With r2SCAN, we obtain for Zr5FeZn2 (Pbam, #55) an E_hull of 84 meV/atom, a cohesive energy of 4.62 eV atom⁻¹, a density of states at the Fermi level of 0.58 per eV per atom, a γ_band of 10.88 mJ/(mol K²) and a volumetric mass density of 6.83 g cm⁻³.
With PBEsol+DMFT, we obtain for TaAgNiCu (I-4m2, #119) (on the lattice of TaRhNiCu) a Sommerfeld coefficient γ of 11.116 mJ/(mol K²).
Calculations on Ta3MoTc3 (Cmmm) with r2SCAN, harmonic yield a r2SCAN ratio of the top to the bottom of the first phonon gap (1 if gapless) of 1, a r2SCAN ZPE of 34.2 meV/atom and a vibrational contribution to the entropy at 298 K using the r²SCAN functional of 209.3 J/(mol K).
With r2SCAN, we obtain for Na4Pu3WN8 (C2/m) an E_hull of 53 meV/atom, a cohesive energy of 4.64 eV atom⁻¹, a density of states at the Fermi level of 0.13 per eV per atom, a γ_band of 4.8 mJ/(mol K²), a volumetric mass density of 8.46 g cm⁻³ and a formation energy E_f calculated with spin–orbit coupling (SOC) of -0.916 eV atom⁻¹.